At the DFT-r2SCAN level, ScIr4Al3 (No. 123) shows an E_hull of 0.0 meV per atom, a crystal binding energy relative to isolated atoms of 6.48 eV atom⁻¹, a DOS(EF) of 0.18 per eV per atom, a γ_bare of 3.36 mJ/(mol K²), a D_calc of 13.13 g/cc and a ΔHf (incl. SOC) of -1.041 eV atom⁻¹. At the DFT-r2SCAN level, GdPtSn (Pnma) shows an E_hull of 14 meV per atom, a crystal binding energy relative to isolated atoms of 5.44 eV atom⁻¹, a DOS(EF) of 0.43 per eV per atom, a γ_bare of 3.06 mJ/(mol K²), a D_calc of 11.73 g/cc and a ΔHf (incl. SOC) of -1.110 eV atom⁻¹. According to DFT-r2SCAN, LaRuGa (Pnma) has an E_hull of 44 meV per atom, a crystal binding energy relative to isolated atoms of 4.91 eV atom⁻¹, a DOS(EF) of 0.65 per eV per atom, a γ_bare of 4.56 mJ/(mol K²) and a D_calc of 8.32 g/cc. At the DFT-r2SCAN level, CoNiGa3 (No. 10) shows an E_hull of 51 meV per atom, a crystal binding energy relative to isolated atoms of 3.84 eV atom⁻¹, a DOS(EF) of 0.40 per eV per atom, a γ_bare of 4.70 mJ/(mol K²) and a D_calc of 7.91 g/cc. According to DFT-r2SCAN, VRhH (P4/mmm) has an E_hull of 22 meV per atom, a crystal binding energy relative to isolated atoms of 4.48 eV atom⁻¹, a DOS(EF) of 0.41 per eV per atom, a γ_bare of 2.88 mJ/(mol K²) and a D_calc of 8.90 g/cc. At the DFT-r2SCAN level, PuFeC2 (P4/nmm) shows an E_hull of 90 meV per atom, a crystal binding energy relative to isolated atoms of 5.89 eV atom⁻¹, a DOS(EF) of 0.46 per eV per atom, a γ_bare of 4.28 mJ/(mol K²), a D_calc of 11.36 g/cc and a ΔHf (incl. SOC) of -0.133 eV atom⁻¹. At the DFT-r2SCAN level, Au7Zn2Al (No. 156) shows an E_hull of 65 meV per atom, a crystal binding energy relative to isolated atoms of 3.19 eV atom⁻¹, a DOS(EF) of 0.30 per eV per atom, a γ_bare of 7.1 mJ/(mol K²), a D_calc of 14.34 g/cc and a ΔHf (incl. SOC) of -0.148 eV atom⁻¹. According to DFT-r2SCAN, LaPt2Al3 (P6/mmm) has an E_hull of 76 meV per atom, a crystal binding energy relative to isolated atoms of 5.39 eV atom⁻¹, a DOS(EF) of 0.49 per eV per atom, a γ_bare of 6.96 mJ/(mol K²), a D_calc of 9.09 g/cc and a ΔHf (incl. SOC) of -1.030 eV atom⁻¹. According to DFT-r2SCAN, Mg2Ag2Ga (No. 36) has an E_hull of 70 meV per atom, a crystal binding energy relative to isolated atoms of 2.51 eV atom⁻¹, a DOS(EF) of 0.24 per eV per atom, a γ_bare of 2.80 mJ/(mol K²) and a D_calc of 6.09 g/cc. According to DFT-r2SCAN, CaNi4Sn2 (No. 140) has an E_hull of 0.0 meV per atom, a crystal binding energy relative to isolated atoms of 4.20 eV atom⁻¹, a DOS(EF) of 0.57 per eV per atom, a γ_bare of 9.38 mJ/(mol K²), a D_calc of 7.48 g/cc and a ΔHf (incl. SOC) of -0.316 eV atom⁻¹. At the r²SCAN+rVV10 level, Ag3InCl8 (No. 12) shows an E_hull of 27 meV per atom, a crystal binding energy relative to isolated atoms of 2.76 eV atom⁻¹, a DOS(EF) of 0.46 per eV per atom, a γ_bare of 13.0 mJ/(mol K²) and a D_calc of 4.15 g/cc. According to DFT-r2SCAN, V2Mo3Cr2 (C2/m) has an E_hull of 96 meV per atom, a crystal binding energy relative to isolated atoms of 4.75 eV atom⁻¹, a DOS(EF) of 0.38 per eV per atom, a γ_bare of 6.23 mJ/(mol K²) and a D_calc of 8.28 g/cc. According to DFT-r2SCAN, CaAgZnAl (No. 216) has an E_hull of 111 meV per atom, a crystal binding energy relative to isolated atoms of 2.71 eV atom⁻¹, a DOS(EF) of 0.32 per eV per atom, a γ_bare of 3.04 mJ/(mol K²) and a D_calc of 5.21 g/cc. At the DFT-r2SCAN level, AcNi3Cu2 (No. 191) shows an E_hull of 0.0 meV per atom, a crystal binding energy relative to isolated atoms of 4.37 eV atom⁻¹, a DOS(EF) of 0.55 per eV per atom, a γ_bare of 7.74 mJ/(mol K²), a D_calc of 9.75 g/cc and a ΔHf (incl. SOC) of -0.170 eV atom⁻¹. According to r²SCAN+rVV10, Y5Se5S2 (No. 12) has an E_hull of 0.0 meV per atom, a crystal binding energy relative to isolated atoms of 5.70 eV atom⁻¹, a DOS(EF) of 0.13 per eV per atom, a γ_bare of 3.7 mJ/(mol K²) and a D_calc of 5.05 g/cc. At the DFT-r2SCAN level, Zr2PtP (No. 11) shows an E_hull of 88 meV per atom, a crystal binding energy relative to isolated atoms of 6.41 eV atom⁻¹, a DOS(EF) of 0.43 per eV per atom, a γ_bare of 4.04 mJ/(mol K²), a D_calc of 9.26 g/cc and a ΔHf (incl. SOC) of -1.294 eV atom⁻¹. According to DFT-r2SCAN, Na3LiSb2Se6 (No. 12) has an E_hull of 48 meV per atom, a crystal binding energy relative to isolated atoms of 2.89 eV atom⁻¹, a DOS(EF) of 0.41 per eV per atom, a γ_bare of 11.8 mJ/(mol K²), a D_calc of 4.57 g/cc and a ΔHf (incl. SOC) of -0.802 eV atom⁻¹. At the DFT-r2SCAN level, NdAgSn (No. 186) (remark: 4f levels left out) shows an E_hull of 0.0 meV per atom, a DOS(EF) of 0.13 per eV per atom, a γ_bare of 0.90 mJ/(mol K²), a D_calc of 8.09 g/cc and a ΔHf (incl. SOC) of -0.694 eV atom⁻¹. At the DFT-r2SCAN level, RhPt3Al4 (No. 146) shows an E_hull of 52 meV per atom, a crystal binding energy relative to isolated atoms of 5.68 eV atom⁻¹, a DOS(EF) of 0.46 per eV per atom, a γ_bare of 8.72 mJ/(mol K²), a D_calc of 11.53 g/cc and a ΔHf (incl. SOC) of -1.050 eV atom⁻¹. At the DFT-r2SCAN level, Co3Rh2Se8 (No. 12) shows an E_hull of 36 meV per atom, a crystal binding energy relative to isolated atoms of 3.87 eV atom⁻¹, a DOS(EF) of 0.32 per eV per atom, a γ_bare of 9.9 mJ/(mol K²) and a D_calc of 7.07 g/cc. At the DFT-r2SCAN level, YTaFe (P4/nmm) shows an E_hull of 179 meV per atom, a crystal binding energy relative to isolated atoms of 5.46 eV atom⁻¹, a DOS(EF) of 0.77 per eV per atom, a γ_bare of 5.43 mJ/(mol K²), a D_calc of 8.93 g/cc and a ΔHf (incl. SOC) of 0.113 eV atom⁻¹. According to DFT-r2SCAN, La3N2Se (No. 63) has an E_hull of 59 meV per atom, a crystal binding energy relative to isolated atoms of 5.70 eV atom⁻¹, a DOS(EF) of 0.36 per eV per atom, a γ_bare of 5.04 mJ/(mol K²) and a D_calc of 6.35 g/cc. At the DFT-r2SCAN level, Ca2Rh5SnSi2 (P4/mbm) shows an E_hull of 0.0 meV per atom, a crystal binding energy relative to isolated atoms of 5.26 eV atom⁻¹, a DOS(EF) of 0.22 per eV per atom, a γ_bare of 5.1 mJ/(mol K²), a D_calc of 7.74 g/cc and a ΔHf (incl. SOC) of -0.855 eV atom⁻¹. According to DFT-r2SCAN, CaZr4S8 (No. 166) has an E_hull of 0.0 meV per atom, a crystal binding energy relative to isolated atoms of 5.66 eV atom⁻¹, a DOS(EF) of 0.36 per eV per atom, a γ_bare of 11.0 mJ/(mol K²) and a D_calc of 3.57 g/cc.